At the r2SCAN level, Pt5Pd4Co in P4/mmm, tetragonal shows a net moment per formula unit of 4.99 μB.
According to r2SCAN, Li2YScCO2 in R3m has a magnetic moment of 0.00 μB/formula unit.
At the r2SCAN+D4 level, WUO6 in P4, tetragonal shows a magnetic moment of 0.00 μB/formula unit.
According to r2SCAN+rVV10, MgAl2SiP4 in I-4 has a net magnetic moment of 0.00 μB/formula unit.
At the r2SCAN level, Ni3CoB2 in Fmm2, orthorhombic (remark: other calculations of this phase find no net moment) shows a magnetic moment of 1.42 μB/formula unit.
At the r2SCAN+rVV10 level, Bi6AuBa2 in Fm-3m, cubic shows a net moment of 0.00 μB/formula unit.
According to r2SCAN, AgPt5 in P4/mmm, tetragonal has a total spin moment of 0.7 μB/formula unit.
According to r2SCAN+rVV10, Zn2Cu3O5 in C2/m, monoclinic has a net moment of 0.00 μB/formula unit.
According to r2SCAN, Sr3Au8Sn3 in C2/m has a net magnetic moment of 0.00 μB/formula unit.
At the r2SCAN+rVV10 level, As4S4F6 in Pbcm, orthorhombic shows a total moment μ_tot of 0.00 μB per formula unit.
At the r2SCAN level, La2SeS2 in Pnma, orthorhombic shows a total magnetic moment of 0.00 μB per formula unit.
At the r2SCAN level, Li3Lu6Ag3Mg20S32 in R32 shows a total magnetic moment per formula unit of 0.00 μB.
At the r2SCAN level, CoFeY2Ge4 in Amm2, orthorhombic shows a magnetic moment per formula unit of 0.00 μB.
At the r2SCAN+U level, Mn4Bi3LaO12 in Pm, monoclinic shows a magnetic moment of 16.0 μB/formula unit.
At the r2SCAN+rVV10 level, NaC4 in P-1, triclinic shows a total spin moment of 0.00 μB per formula unit.
At the r2SCAN+U level, FeOF in Pmn21 shows a net moment of 0.00 μB/formula unit.
At the r2SCAN level, TiWCo4 in R-3m (remark: another spin order may be lower) shows a net moment per formula unit of 6.15 μB.
According to r2SCAN, Sr2Ni8P in Amm2 (remark: the magnetic order is undecided) has a total moment μ_tot of 2.30 μB per formula unit.
At the r2SCAN level, Ni3Rh5 in Cmmm shows a net moment of 5.87 μB/formula unit.
According to r2SCAN, MgAlBO4 in I-4 has a net moment of 0.00 μB/formula unit.
At the PBEsol level, LaErNi4Ga2 in P-6m2 (remark: another spin order may be lower) shows a total magnetic moment per formula unit of 2.58 μB.
According to r2SCAN, SrLa4Ni2N5 in I4/mmm (remark: the magnetic order is undecided) has a total spin moment per formula unit of 1.00 μB.
According to r2SCAN+rVV10, antifluorite K2ReCl6 in Fm-3m has a total spin moment of 0.00 μB per formula unit.
At the WC level, Ni2PtCo3 in P3m1, trigonal (remark: another spin order may be lower) shows a magnetic moment of 6.71 μB/formula unit.